Calculated properties

Crystal, Symmetry, Case, Functional, Remark, Calculated band gap [eV]
orthorhombic NbW, Cmmm, at p = 5 GPa, DFT (LDA), -, 0.00
orthorhombic FMnO, Imma, -, r²SCAN+U, -, 1.68
CuAuZnGeSe4, I-4, on the lattice of CuAuZnGeS4, hybrid DFT (HSE06), -, 1.18
monoclinic O6PdPr2Zn, P21/c, -, hybrid DFT (HSE06), 4f levels left out, 2.96